{"formula": "Ti2PtN", "sg": "R-3m", "xc": "LDA", "average DOS within approximately ±0.2 eV of the Fermi level [states/eV per atom]": 0.598, "mean Fermi velocity ⟨v_F⟩ [10⁵ m/s]": 3.338}
{"formula": "Ni2SrSi2N", "sg": "I4/mmm, no. 139", "case": "+1% uniaxial strain along [100]", "xc": "r2SCAN-L", "average DOS within approximately ±0.2 eV of the Fermi level [states/eV per atom]": 0.343, "strain-induced change in total energy [meV/atom]": 0.506, "axial stress under uniaxial loading (tensile positive) [GPa]": 1.310}
{"formula": "MgScAu2", "case": "(110) film, about 9 Å thick, with Ag for the outermost Au", "xc": "LDA", "average DOS within approximately ±0.2 eV of the Fermi level [states/eV per atom]": 0.652}
{"formula": "Cs2Nb2TeSSe4", "sg": "P1", "xc": "rev-vdW-DF2", "average DOS within approximately ±0.2 eV of the Fermi level [states/eV per atom]": 0.373}
{"formula": "RuIr5", "sg": "P4/mmm", "xc": "HSE06", "average DOS within approximately ±0.2 eV of the Fermi level [states/eV per atom]": 0.670}
{"formula": "strontium palladium phosphide SrPdP", "sg": "I41md, no. 109", "xc": "MS2", "average DOS within approximately ±0.2 eV of the Fermi level [states/eV per atom]": 0.425}
{"formula": "Fe2YLaCSi2", "sg": "Cm, no. 8", "case": "+2.4% uniaxial strain along [010], other dimensions held", "xc": "HSE06", "average DOS within approximately ±0.2 eV of the Fermi level [states/eV per atom]": 0.274, "strain-induced change in total energy [meV/atom]": 7.942, "axial stress under uniaxial loading (tensile positive) [GPa]": 6.380}
{"formula": "Pd2InAl", "sg": "Fm-3m", "xc": "r2SCAN", "average DOS within approximately ±0.2 eV of the Fermi level [states/eV per atom]": 0.296, "free-carrier plasma energy averaged over all directions [eV]": 8.237, "direction-averaged ρλ [10⁻¹⁶ Ω m²]": 8.572, "energy per atom referenced to the P4/mmm structure [meV/atom]": 65.90}
{"formula": "Cr-Ir compound CrIr", "sg": "Pmma, no. 51", "xc": "AM05", "average DOS within approximately ±0.2 eV of the Fermi level [states/eV per atom]": 0.858, "mean Fermi velocity ⟨v_F⟩ [10⁵ m/s]": 3.904}
{"formula": "Ta-W-Ru compound Ta2WRu", "sg": "Fm-3m, no. 225", "xc": "rMS-RPBEl", "remark": "doubtful: the average over energy may be far from the value at the Fermi level itself, and can even change the other way", "average DOS within approximately ±0.2 eV of the Fermi level [states/eV per atom]": 0.333}
{"formula": "Zr-Co-Ag compound Zr4CoAg", "sg": "P4/mmm, no. 123", "xc": "PBEsol", "average DOS within approximately ±0.2 eV of the Fermi level [states/eV per atom]": 0.698, "electron spin polarization in an energy window around E_F [%]": -11.42, "polycrystalline shear modulus in the Voigt-Reuss-Hill approximation [GPa]": 45.80, "aggregate Young's modulus Y (VRH) [GPa]": 122.0, "elastic stiffness c11 [GPa]": 193.5, "elastic stiffness c12 [GPa]": 77.92}
{"formula": "LaAu2AgZn2", "sg": "P-3m1", "xc": "rSCAN", "average DOS within approximately ±0.2 eV of the Fermi level [states/eV per atom]": 0.523}
{"formula": "WSi3C4", "sg": "Amm2, no. 38", "case": "-3% biaxial strain in the (001) plane", "xc": "GFN1-xTB (tight binding)", "average DOS within approximately ±0.2 eV of the Fermi level [states/eV per atom]": 0.087, "strain-induced change in total energy [meV/atom]": 18.11, "average in-plane stress (σ_xx + σ_yy)/2 (tensile > 0) [GPa]": -8.641}
{"formula": "Sr-Cu-In compound SrCu2In2", "sg": "I4/mmm, no. 139", "case": "on the lattice of SrIr2In2", "xc": "LDA", "average DOS within approximately ±0.2 eV of the Fermi level [states/eV per atom]": 0.497}
{"formula": "CuPAsN", "sg": "I212121, no. 24", "xc": "HSE06", "average DOS within approximately ±0.2 eV of the Fermi level [states/eV per atom]": 0.020}
{"formula": "strontium gold aluminum germanide Sr2Au3AlGe4", "sg": "P-4m2, no. 115", "case": "+0.8% uniaxial strain along [001]", "xc": "r2SCAN", "average DOS within approximately ±0.2 eV of the Fermi level [states/eV per atom]": 0.286}